First-principles data

| crystal | symmetry | functional | spin polarisation of the electronic states near the Fermi level [%] | highest zone-center phonon frequency of the computed cell [cm^-1] | largest local magnetic moment (spin contribution) [Bohr magnetons] |
|---|---|---|---|---|---|
| monoclinic Ni₅Ge | P2/m, #10 | r2SCAN meta-GGA | -50.21 | 299.8 | 0.532 |